Computed values

MACE-MPA-0 (machine-learned potential) gives Au$_3$InSn$_2$ in P6/mmm (remark: doubtful: it relaxed to a cell whose proportions differ from the given one's by over 8%) a unit cell volume (6 atoms) of 151.1 Å³.
PBE predicts that alpha-manganese monosulfide (remark: not the ground state) has a unit-cell volume of 133.2 Å³, a number of atoms in the cell of 8 and a volume per atom of 16.65 Å³.
PBEsol predicts that LuS (lutetium monosulfide) in F$\bar{4}$3m has a unit cell volume (8 atoms) of 204.1 Å³.
GFN1-xTB (tight binding) predicts that NbS (niobium(II) sulfide) in I4$_1$md (remark: doubtful: it relaxed to a cell whose proportions differ from the given one's by over 8%) has a unit cell volume of 131.8 Å³, a number of formula units Z of 4 and a volume per atom of 16.48 Å³.
r²SCAN predicts that CFe$_2$ScSi in Cmcm has a unit-cell volume (Z = 4) of 248.2 Å³.
r2SCAN+U gives Cr$_4$Gd$_3$LaO$_{12}$ in Pm a conventional cell volume (20 atoms) of 227.2 Å³ and a volume per atom of 11.36 Å³.
vdW-DF2 gives CrIrS in Cmcm a unit cell volume of 219.9 Å³ and a number of atoms in the cell of 12.
LDA gives HfS$_4$Se$_2$V$_2$ in P$\bar{3}$m1 (remark: doubtful) a volume of the unit cell of 162.9 Å³ and a number of formula units Z of 1.
MS2 predicts that ordered Al$_{0.5}$In$_{0.5}$Sc in Pmmm has a cell volume V of 82.50 Å³ and a number of atoms in the cell of 4.
CHGNet 0.3.0+D3(BJ) (machine-learned potential) predicts that SrTiN2O8 in C2/c has a volume of the unit cell of 552.7 Å³, a number of atoms in the cell of 48 and a volume per atom of 11.51 Å³.
optB86b-vdW gives C$_2$N$_3$Tl in Cmcm a cell volume (24 atoms) of 402.5 Å³.
r2SCAN+U predicts that CuNiO$_6$Ru$_2$ in R3 has a unit-cell volume (hexagonal axes, Z = 3) of 305.7 Å³.
PET-OMat-S (machine-learned potential) predicts that Co$_{12}$TaW$_2$ in I4/m has a cell volume (Z = 2) of 351.0 Å³ and a volume per atom of 11.70 Å³.
PET-OMAD-S (machine-learned potential) predicts that Ru2Ir3Zn in P4/mmm has a unit cell volume (Z = 1) of 82.26 Å³.
BLYP gives Ag$_2$F$_4$Zn in I4/mmm a cell volume V of 212.0 Å³ and a number of atoms in the cell of 14.
PET-OMat-S (machine-learned potential) gives CoGe$_4$Pt$_3$ in Pm a unit cell volume of 127.5 Å³ and a number of formula units Z of 1.